crystal & space group & case & theory & result \\
\hline
LiMgInMo3O12 & P-1 & - & DFT-r2SCAN & gap slope with pressure 24.1 meV/GPa; calculated gap slope with log volume -1.55 eV; calculated least direct gap slope with log volume -1.57 eV; hydrostatic bulk modulus 64.3 GPa \\
HfZr8 & I4/mmm & - & DFT-r2SCAN & states at the Fermi level per eV per atom of its element (Hf 5d) 1.02; states at the Fermi level per eV per atom of its element (Zr 4d) 1.24 \\
hexagonal AcSeF & P6_3/mmc, No. 194 & - & r2SCAN + spin-orbit coupling & r2SCAN gap with the coupling 2.43 eV \\
PtS & P42/m & at 300 K & DFT-r2SCAN & median free path (heat carriers) 150 nm; median speed (heat carriers) 2.1 km/s; median lifetime (heat carriers) 89 ps \\